First-principles data

With r2SCAN+U, we obtain for BaTb2NiO5 (space group Immm) an electrons per atom (filled shells, Ba 5p) of 5.9, a band centre from the valence band top (filled shells, Ba 5p) of -11.87 eV, an electrons per atom (filled shells, Tb 5d) of 1.3, a band centre from the valence band top (filled shells, Tb 5d) of -3.07 eV, an electrons per atom (filled shells, Ni 3d) of 8.2 and a band centre from the valence band top (filled shells, Ni 3d) of -2.93 eV.

Calculations on Cd2Sr2KSb3 (space group Pnma, #62) with r2SCAN+rVV10 yield an electrons per atom (filled shells, K 3p) of 6.0, a band centre from the valence band top (filled shells, K 3p) of -14.91 eV, an electrons per atom (filled shells, Cd 4d) of 10, a band centre from the valence band top (filled shells, Cd 4d) of -9.10 eV, an electrons per atom (filled shells, Sb 5s) of 1.8 and a band centre from the valence band top (filled shells, Sb 5s) of -8.91 eV.

With DFT (r2SCAN), we obtain for Pd8Pt2Al (space group C2/m) an electrons per atom (filled shells, Pd 4d) of 9.3, a band centre from the Fermi level (filled shells, Pd 4d) of -2.72 eV, an electrons per atom (filled shells, Pt 5d) of 9.0, a band centre from the Fermi level (filled shells, Pt 5d) of -2.96 eV, an electrons per atom (filled shells, Al 3p) of 1.9 and a band centre from the Fermi level (filled shells, Al 3p) of -3.92 eV.

With r2SCAN+rVV10, we obtain for Na2B2O4(OH)4·6H2O (space group P-1) an electrons per atom (filled shells, H 1s) of 0.4, a band centre from the valence band top (filled shells, H 1s) of -6.82 eV, an electrons per atom (filled shells, B 2p) of 1.0, a band centre from the valence band top (filled shells, B 2p) of -5.85 eV, an electrons per atom (filled shells, O 2p) of 4.8 and a band centre from the valence band top (filled shells, O 2p) of -3.64 eV.

Calculations on ZnPbNa2F8 (space group Cmmm, #65) with DFT (r2SCAN) yield an electrons per atom (filled shells, Pb 6s) of 0.8, a band centre from the valence band top (filled shells, Pb 6s) of -7.17 eV, an electrons per atom (filled shells, Pb 6p) of 0.7, a band centre from the valence band top (filled shells, Pb 6p) of -4.01 eV, an electrons per atom (filled shells, Zn 3d) of 9.9 and a band centre from the valence band top (filled shells, Zn 3d) of -3.05 eV.

With DFT (r2SCAN), we obtain for PtGd2SrO5 (space group P4/mbm, #127) an electrons per atom (filled shells, Gd 5d) of 1.3, a band centre from the valence band top (filled shells, Gd 5d) of -3.58 eV, an electrons per atom (filled shells, Gd 4f) of 7.1, a band centre from the valence band top (filled shells, Gd 4f) of -3.36 eV, an electrons per atom (filled shells, Pt 5d) of 8.3 and a band centre from the valence band top (filled shells, Pt 5d) of -2.66 eV.

With DFT (r2SCAN), we obtain for Zn2AgFe (space group R-3m, #166) an electrons per atom (filled shells, Fe 3d) of 6.8, a band centre from the Fermi level (filled shells, Fe 3d) of -2.66 eV, an electrons per atom (filled shells, Ag 4d) of 9.9, a band centre from the Fermi level (filled shells, Ag 4d) of -5.40 eV, an electrons per atom (filled shells, Zn 3d) of 10 and a band centre from the Fermi level (filled shells, Zn 3d) of -7.71 eV.

With DFT (r2SCAN), we obtain for Al11Mg17Si (space group Cm, #8) an electrons per atom (filled shells, Al 3p) of 3.0, a band centre from the Fermi level (filled shells, Al 3p) of -3.30 eV, an electrons per atom (filled shells, Si 3p) of 3.5 and a band centre from the Fermi level (filled shells, Si 3p) of -3.58 eV.